First-principles data

As8S9 (R-3m) by r²SCAN+D3(BJ) => cell volume V (hexagonal axes) 1053 Å³, number of formula units Z 3
Re3Co3Pt2 intermetallic (P-6m2) by PBEsol => unit cell volume (8 atoms) 104.9 Å³
Li2GeCrS6 (R3) by PBEsol => volume of the conventional unit cell (hexagonal axes, 30 atoms) 525.7 Å³
barium indium niobium oxide BaInNb2O6 (Fm-3m) by r²SCAN => unit cell volume (40 atoms) 539.6 Å³